Calculated properties

Within HSE06+D3, ZrPt2SSe5 [#8] is found to have a mean distance from the Zr site to its 6 nearest neighbours of 2.636 Å.